Computed values

r2SCAN+U+rVV10 gives MnSnF4 in C2 a layer ionisation energy of 5.86 eV, a layer electron affinity of 1.60 eV, a layer net moment of 0.00 μB per formula unit, a layer thickness between outermost nuclei of 4.91 Å, a layer spacing in the crystal of 6.27 Å and a shortest contact between layers of 2.59 Å.